First-principles data

A Hf-on-K antisite defect in HfK$_{2}$H$_{6}$ (space group P-62m) was studied in r²SCAN with HSE06 band edges, where its acceptor ionization energy (0/-) equals 4.38 eV and its (0/-) CTL below the CBM equals 0.50 eV.
Si on Y's site next to Si on Y's site in cubic Y2O3 (space group Ia-3) was studied in HSE06 (remark: the host may rearrange around Si_Y–Si_Y(0)), where its (2+/0) CTL above the VBM equals 4.46 eV and its (2+/0) CTL below the CBM equals 1.20 eV.